Calculated properties

According to PET-OMAD-S (machine-learned potential), orthorhombic AgCu<sub>3</sub>K<sub>4</sub> (No. 25) has a θ<sub>D</sub> from the mean sound velocity of 151.1 K.
According to r2SCAN, Ni2AuAgSb4 (P2/m) has a θ<sub>D</sub> from the mean sound velocity of 218.0 K.